| formula | symmetry | system | method | result |
|---|---|---|---|---|
| Ca<sub>4</sub>PBiO | #107 | - | SevenNet-0 (machine-learned potential) | frequency of the lowest Γ-point optical mode (negative values denote imaginary frequencies) 59.58 cm⁻¹ |
| TaNbN | P4/nmm | - | PBEsol | frequency of the lowest Γ-point optical mode (negative values denote imaginary frequencies) 99.98 cm⁻¹ |
| Rh<sub>4</sub>Fe | #166 | - | PBEsol | frequency of the lowest Γ-point optical mode (negative values denote imaginary frequencies) 78.34 cm⁻¹ |
| NaCl-type HfC | - | +1% biaxial strain parallel to (111) | r2SCAN | frequency of the lowest Γ-point optical mode (negative values denote imaginary frequencies) 400.7 cm⁻¹ |
| Li2InGaSe4 | I-4 | +3% uniaxial strain along [001] | PBEsol | frequency of the lowest Γ-point optical mode (negative values denote imaginary frequencies) 61.10 cm⁻¹; mean electronic dielectric constant ε<sub>∞</sub> 6.090; long-wavelength index of refraction (isotropic average) 2.468; signed birefringence (n<sub>ε</sub> − n<sub>ω</sub>) 0.112 |
| Zr5Cd | Cmmm | - | PBEsol | frequency of the lowest Γ-point optical mode (negative values denote imaginary frequencies) 104.3 cm⁻¹ |
| VFeGaC | #164 | - | r2SCAN | frequency of the lowest Γ-point optical mode (negative values denote imaginary frequencies) 94.84 cm⁻¹ |
| HgPtCl<sub>6</sub> | #12 | - | LDA | frequency of the lowest Γ-point optical mode (negative values denote imaginary frequencies) 44.42 cm⁻¹ |
| PbMgC<sub>2</sub>O<sub>6</sub> | #148 | - | PET-OMat-S (machine-learned potential) | frequency of the lowest Γ-point optical mode (negative values denote imaginary frequencies) 80.65 cm⁻¹ |
| ordered Mg<sub>0.25</sub>Hg<sub>0.75</sub>S | #115 | - | PBEsol | frequency of the lowest Γ-point optical mode (negative values denote imaginary frequencies) 23.12 cm⁻¹ |
| NiAuCu<sub>2</sub> | #160 | - | PET-OMat-S (machine-learned potential) | frequency of the lowest Γ-point optical mode (negative values denote imaginary frequencies) 60.70 cm⁻¹ |
| AgIn<sub>3</sub>As<sub>2</sub>S<sub>2</sub> | #115 | - | optPBE-vdW | frequency of the lowest Γ-point optical mode (negative values denote imaginary frequencies) 32.68 cm⁻¹ |